Simulation summary

Crystal	Case	Theory	Remark	Defect formation energy with EF halfway between the VBM and CBM [eV]
pyrite-type MgSe2	H in an interstitial position, in the growth that favours it most	r²SCAN with HSE06 band edges	further charges may be stable	1.75